Q: What does r²SCAN give for Na2Cr2USe6 [C2/m]?
A: The field gradient Vzz (Na) is -0.44 ×10²¹ V/m², the field gradient's asymmetry (Na) is 0.28, the quadrupole coupling size (Na) is 1.12 MHz, the highest NQR line (Na) is 0.567 MHz, the field gradient Vzz (Cr) is -0.66 ×10²¹ V/m² and the field gradient's asymmetry (Cr) is 0.08.

Q: What does r²SCAN+U give for PbMn2F8 [I-42m]?
A: The field gradient Vzz (Pb) is -3.58 ×10²¹ V/m², the field gradient's asymmetry (Pb) is 0.00, the field gradient Vzz (Mn) is -2.82 ×10²¹ V/m², the field gradient's asymmetry (Mn) is 0.15, the quadrupole coupling size (Mn) is 22.5 MHz and the highest NQR line (Mn) is 6.72 MHz.

Q: What does r²SCAN+rVV10 give for Cs4AgBr2Cl [P2/m]?
A: The field gradient Vzz (Ag) is 0.44 ×10²¹ V/m², the field gradient's asymmetry (Ag) is 0.43, the field gradient Vzz (Cl) is -0.21 ×10²¹ V/m², the field gradient's asymmetry (Cl) is 0.14, the quadrupole coupling size (Cl) is 0.422 MHz and the highest NQR line (Cl) is 0.212 MHz.

Task: estimate the r²SCAN+rVV10 result for C20H12Ag2O4 [C2/c].
Answer: field gradient Vzz (Ag) -13.8 ×10²¹ V/m² and field gradient's asymmetry (Ag) 0.93

Task: estimate the r²SCAN+U+rVV10 result for cubic Br12 Cs4 Ge3 Mn1 [Im3̄m].
Answer: field gradient Vzz (Cs) -0.48 ×10²¹ V/m², field gradient's asymmetry (Cs) 0.01, quadrupole coupling size (Cs) 0.040 MHz, highest NQR line (Cs) 0.009 MHz, field gradient Vzz (Mn) 0.00 ×10²¹ V/m² and field gradient Vzz (Ge) 3.03 ×10²¹ V/m²

Q: What does r²SCAN+U+rVV10 give for monoclinic Cu₂(NO₃)₄·5H₂O [C2/c]?
A: The field gradient Vzz (Cu) is -16.7 ×10²¹ V/m², the field gradient's asymmetry (Cu) is 0.09, the quadrupole coupling size (Cu) is 88.7 MHz and the highest NQR line (Cu) is 44.4 MHz.

Task: estimate the r²SCAN result for RbPbPdF6 [Imma].
Answer: field gradient Vzz (Rb) -2.51 ×10²¹ V/m², field gradient's asymmetry (Rb) 0.97, quadrupole coupling size (Rb) 8.09 MHz, highest NQR line (Rb) 4.64 MHz, field gradient Vzz (Pb) -23.2 ×10²¹ V/m² and field gradient's asymmetry (Pb) 0.15

Q: What does r²SCAN+rVV10 give for monoclinic Ag1 Rb1 S2 Se1 Zr1 [P2₁/m]?
A: The field gradient Vzz (Rb) is 2.86 ×10²¹ V/m², the field gradient's asymmetry (Rb) is 0.86, the quadrupole coupling size (Rb) is 9.24 MHz, the highest NQR line (Rb) is 5.16 MHz, the field gradient Vzz (Ag) is -0.99 ×10²¹ V/m² and the field gradient's asymmetry (Ag) is 0.48.

Task: estimate the r²SCAN result for monoclinic K1 O5 Rb1 Si2 [P2₁/c].
Answer: field gradient Vzz (Rb) -3.17 ×10²¹ V/m², field gradient's asymmetry (Rb) 0.90, quadrupole coupling size (Rb) 10.2 MHz, highest NQR line (Rb) 5.75 MHz, field gradient Vzz (K) 2.57 ×10²¹ V/m² and field gradient's asymmetry (K) 0.16

Q: What does r²SCAN+U give for monoclinic F1 Mo1 O4 P1 [C2/m]?
A: The field gradient Vzz (Mo) is 10.7 ×10²¹ V/m², the field gradient's asymmetry (Mo) is 0.69, the quadrupole coupling size (Mo) is 5.67 MHz, the highest NQR line (Mo) is 1.58 MHz, the field gradient Vzz (P) is 1.84 ×10²¹ V/m² and the field gradient's asymmetry (P) is 0.32.

Task: estimate the r²SCAN result for tetragonal ordered La₃In₀.₅Al₀.₅ [P4/mmm].
Answer: field gradient Vzz (In) 1.04 ×10²¹ V/m², field gradient's asymmetry (In) 0.00, quadrupole coupling size (In) 19.5 MHz, highest NQR line (In) 3.24 MHz, field gradient Vzz (Al) -0.21 ×10²¹ V/m² and field gradient's asymmetry (Al) 0.00

Task: estimate the r²SCAN+U result for triclinic Cu1 O7 P2 Zn1 [P1̄].
Answer: field gradient Vzz (Cu) -17.7 ×10²¹ V/m², field gradient's asymmetry (Cu) 0.12, quadrupole coupling size (Cu) 94.2 MHz, highest NQR line (Cu) 47.2 MHz, field gradient Vzz (Zn) 5.86 ×10²¹ V/m² and field gradient's asymmetry (Zn) 0.45

Q: What does r²SCAN+U+rVV10 give for rhombohedral Br8 K3 Mn1 Tl3 [R3̄m]?
A: The field gradient Vzz (K) is 1.16 ×10²¹ V/m², the field gradient's asymmetry (K) is 0.52, the quadrupole coupling size (K) is 1.69 MHz, the highest NQR line (K) is 0.881 MHz, the field gradient Vzz (Tl) is 6.34 ×10²¹ V/m² and the field gradient's asymmetry (Tl) is 0.66.

Task: estimate the r²SCAN result for tetragonal Cs1 Nb3 O10 Sr2 [P4/mmm].
Answer: field gradient Vzz (Cs) 2.09 ×10²¹ V/m², field gradient's asymmetry (Cs) 0.00, quadrupole coupling size (Cs) 0.173 MHz, highest NQR line (Cs) 0.037 MHz, field gradient Vzz (Sr) 1.70 ×10²¹ V/m² and field gradient's asymmetry (Sr) 0.00

Q: What does r²SCAN give for orthorhombic nickel antimony sulfide [Pmn2₁]?
A: The field gradient Vzz (Ni) is 2.17 ×10²¹ V/m², the field gradient's asymmetry (Ni) is 0.50, the quadrupole coupling size (Ni) is 8.50 MHz, the highest NQR line (Ni) is 4.43 MHz, the field gradient Vzz (Sb) is 29.0 ×10²¹ V/m² and the field gradient's asymmetry (Sb) is 0.19.

Task: estimate the r²SCAN result for tetragonal ordered Hf₀.₅Zr₂.₅In₂ [P4/mmm].
Answer: field gradient Vzz (Hf) -9.08 ×10²¹ V/m², field gradient's asymmetry (Hf) 0.00, quadrupole coupling size (Hf) 740 MHz and highest NQR line (Hf) 159 MHz

Task: estimate the r²SCAN result for orthorhombic Ba2 Cu1 N2 Ni2 [Cmce].
Answer: field gradient Vzz (Ba) -14.1 ×10²¹ V/m², field gradient's asymmetry (Ba) 0.81, quadrupole coupling size (Ba) 80.6 MHz, highest NQR line (Ba) 44.5 MHz, field gradient Vzz (Ni) -5.06 ×10²¹ V/m² and field gradient's asymmetry (Ni) 0.35

Task: estimate the r²SCAN+U result for rhombohedral Cl6 U1 Y1 [R3̄].
Answer: field gradient Vzz (Y) -0.42 ×10²¹ V/m², field gradient's asymmetry (Y) 0.00, field gradient Vzz (Cl) 6.11 ×10²¹ V/m², field gradient's asymmetry (Cl) 0.35, quadrupole coupling size (Cl) 12.1 MHz and highest NQR line (Cl) 6.16 MHz

Task: estimate the r²SCAN result for BaSbTeO6 [P312].
Answer: field gradient Vzz (Ba) -8.55 ×10²¹ V/m², field gradient's asymmetry (Ba) 0.00, quadrupole coupling size (Ba) 48.8 MHz, highest NQR line (Ba) 24.4 MHz, field gradient Vzz (Sb) 3.06 ×10²¹ V/m² and field gradient's asymmetry (Sb) 0.00

Q: What does r²SCAN give for tetragonal Ag2 Ba1 Sn2 [I4/mmm]?
A: The field gradient Vzz (Sn) is 9.18 ×10²¹ V/m² and the field gradient's asymmetry (Sn) is 0.00.

Task: estimate the r²SCAN+rVV10 result for Cs2Pb2PaS6 [C2/m].
Answer: field gradient Vzz (Cs) -12.0 ×10²¹ V/m², field gradient's asymmetry (Cs) 0.29, quadrupole coupling size (Cs) 0.992 MHz, highest NQR line (Cs) 0.211 MHz, field gradient Vzz (Pb) 2.81 ×10²¹ V/m² and field gradient's asymmetry (Pb) 0.07

Q: What does r²SCAN give for tetragonal Mg4 Rh2 Sr1 [P4₂/mnm]?
A: The field gradient Vzz (Sr) is 2.91 ×10²¹ V/m², the field gradient's asymmetry (Sr) is 0.15, the quadrupole coupling size (Sr) is 21.5 MHz, the highest NQR line (Sr) is 3.57 MHz, the field gradient Vzz (Mg) is 1.55 ×10²¹ V/m² and the field gradient's asymmetry (Mg) is 0.42.

Q: What does r²SCAN give for orthorhombic Al1 Cu1 S1 Se1 [I2₁2₁2₁]?
A: The field gradient Vzz (Cu) is -1.57 ×10²¹ V/m², the field gradient's asymmetry (Cu) is 0.02, the quadrupole coupling size (Cu) is 8.36 MHz, the highest NQR line (Cu) is 4.18 MHz, the field gradient Vzz (Al) is 0.26 ×10²¹ V/m² and the field gradient's asymmetry (Al) is 0.52.

Task: estimate the r²SCAN result for SrRu2Ge3 [Cmcm].
Answer: field gradient Vzz (Sr) 4.35 ×10²¹ V/m², field gradient's asymmetry (Sr) 0.59, quadrupole coupling size (Sr) 32.1 MHz, highest NQR line (Sr) 5.20 MHz, field gradient Vzz (Ru) -5.00 ×10²¹ V/m² and field gradient's asymmetry (Ru) 0.75